Compound; Symmetry; Case; Theory; Result
La4SI5; C2/m; -; r2SCAN+rVV10; "unscreened plasma frequency 1.56 eV; square root of the mean-square Fermi velocity 3.28 ×10⁵ m/s; ρ_0λ product 81.1 ×10⁻¹⁶ Ω m²; minimum unscreened plasma frequency 0.39 eV; ω_p,max 2.56 eV; ρλ product along the best axis 35.1 ×10⁻¹⁶ Ω m²"
MgBeTe2; Pmn21, orthorhombic; absolute temperature 600 K; r2SCAN+rVV10; "frequency below which phonons contribute 50% of κ_L in 100 nm grains 61 cm-1; frequency below which phonons contribute 90% of κ_L in 100 nm grains 108 cm-1"
Ta2Co12AlGa; I4/mmm; -; PBEsol+DMFT; "largest persistent d-electron local moment in the paramagnet 0.823 μ_B; max. d-shell μ_inst 1.577 μ_B; mass enhancement m*/m 1.938"
Ca2SnO4 (calcium orthostannate); Pbam, orthorhombic; -; rigid-ion Morse (force field); lowest q = 0 optical phonon frequency ν_opt (minus sign if imaginary) 93.34 cm-1